DFT-PBEsol predicts that ⅔ Sb + ⅓ As on Si(111) (remark: counted from the hydrogen-terminated face) has a Δ(surface stress) of -0.223 N/m.